1. perovskite TlCoF$_{3}$: r2SCAN+U electrons per atom (filled shells, F 2p) 5.7, band centre from the valence band top (filled shells, F 2p) -3.56 eV
2. Zr$_{2}$WO$_{7}$ (P2$_{1}$/c): r2SCAN+rVV10 volume 12.0 Å³/atom